Simulation summary

revPBE gives cubic Laves phase ZrFe2 a magnetic moment of 3.17 μB per formula unit.

r²SCAN gives MnNi4In (F-43m) a total magnetic moment per formula unit of 5.68 μB.

optPBE-vdW predicts that Co2Cu5 (C2/m) (remark: another spin order may be lower) has a magnetic moment of 2.88 μB/formula unit.

r²SCAN+rVV10 predicts that thallium(III) arsenate (TlAsO4) (Cmcm) has a total magnetic moment of 0.00 μB per formula unit.